Al3Co4Ge [Pmmm]
functional: LDA
magnetic moment: 0.0 μB/atom

Sc2SbS [R-3m]
functional: PBEsol
magnetic moment: 0.0 μB/atom

Sn6Nb5S16 [Cm]
functional: r²SCAN+rVV10
magnetic moment: 0.0 μB/atom

NpSr2Tl3Se6 [C2/m]
functional: r²SCAN+rVV10
magnetic moment: 0.2 μB/atom

PaHfW [P3m1]
functional: r²SCAN
magnetic moment: 0.0 μB/atom

Bi3Na [Pm-3m]
functional: r²SCAN+rVV10
magnetic moment: 0.0 μB/atom

Sr4Bi2O [I4mm]
functional: r²SCAN+rVV10
magnetic moment: 0.0 μB/atom

Al4FeMn3 [P4/mmm], ε_[001] = -4.5%, uniaxial
functional: MGGAC
magnetic moment: 1.4 μB/atom

Ni2GeTe5 [P21/m]
functional: r²SCAN+rVV10
magnetic moment: 0.0 μB/atom

CuFe8Zr3 [R3m]
functional: r²SCAN
magnetic moment: 1.3 μB/atom

Tl2Ge2O5 [Pbcn]
functional: HSE06
magnetic moment: 0.0 μB/atom

Ir2RhNi [C2/m]
functional: r²SCAN
magnetic moment: 0.3 μB/atom

Tl2MnF5·H2O [Cmcm]
functional: r²SCAN+U+rVV10
magnetic moment: 0.0 μB/atom

Al4In2O9 [P-3c1]
functional: r²SCAN
magnetic moment: 0.0 μB/atom

OsMg2TlO6 [P1]
functional: HSE06
magnetic moment: 0.0 μB/atom

SrPuCl4 [C2/c]
functional: r²SCAN+U
magnetic moment: 1.0 μB/atom